First-principles data

Q: What does DFT (r2SCAN) give for FePtAu (P4mm)?
A: The unit cell volume (6 atoms) is 90.90 Å³ and the volume per atom is 15.15 Å³.

Q: What does DFT-PBEsol give for InBi (Immm)?
A: The unit cell volume (Z = 2) is 115.9 Å³.

Task: estimate the DFT (r2SCAN) result for CaScTaCu2 (I-4m2).
Answer: cell volume V (Z = 2) 201.5 Å³

Task: estimate the DFT-PBEsol result for AgGa3As2Se2 (P-4m2).
Answer: cell volume V (Z = 1) 188.6 Å³

Task: estimate the DFT-PBEsol result for K2ZnTiSe4 (I-42m).
Answer: cell volume (Z = 2) 405.4 Å³

Task: estimate the DFT (r2SCAN) result for B3N2P (C222).
Answer: volume of the conventional unit cell 186.0 Å³, number of atoms in the cell 24 and volume per atom 7.748 Å³

Task: estimate the PBEsol+D3 result for Bi2InTe2Se2Cl (Cm).
Answer: unit cell volume (Z = 2) 440.4 Å³

Q: What does PBE0 give for monoclinic NaSbS2 (C2/c)?
A: The cell volume V (16 atoms) is 393.9 Å³.